r²SCAN predicts that Mg5PtAg4 [P4/mmm] has a minimum magnesium–platinum bond distance d_min of 2.73 Å and a minimum magnesium–silver bond distance d_min of 2.85 Å.
r²SCAN predicts that Y2CoIr4P3 [P-4m2] has a minimum iridium–phosphorus bond distance d_min of 2.27 Å, a minimum cobalt–iridium bond distance d_min of 2.39 Å and a minimum yttrium–iridium bond distance d_min of 3.07 Å.
r²SCAN predicts that Zr6Zn2In [Immm] has a Zn–Zn nearest-neighbor distance of 2.45 Å, a minimum zirconium–zinc bond distance d_min of 2.74 Å, a minimum zinc–indium bond distance d_min of 3.00 Å and a minimum zirconium–indium bond distance d_min of 3.07 Å.
r2SCAN+rVV10 gives Sr₂N [P3̄m1, no. 164] a minimum strontium–nitrogen bond distance d_min of 2.59 Å.
r2SCAN+rVV10 gives BH3Se [Pmc21] a minimum boron–hydrogen bond distance d_min of 1.20 Å and a minimum hydrogen–selenium bond distance d_min of 1.47 Å.
r²SCAN predicts that La2Rh2Cu [C2/c] has a minimum rhodium–copper bond distance d_min of 2.59 Å and a minimum lanthanum–rhodium bond distance d_min of 2.86 Å.
r²SCAN gives Y2Ni16Ga [R3m] a minimum nickel–gallium bond distance d_min of 2.33 Å, a Ni–Ni nearest-neighbor distance of 2.35 Å and a minimum yttrium–nickel bond distance d_min of 2.89 Å.
r2SCAN+U predicts that Li₄CoFe₃(PO₄)₄ [Pm, no. 6] has a minimum phosphorus–oxygen bond distance d_min of 1.52 Å, a minimum cobalt–oxygen bond distance d_min of 2.06 Å, a minimum iron–oxygen bond distance d_min of 2.06 Å and a minimum lithium–oxygen bond distance d_min of 2.07 Å.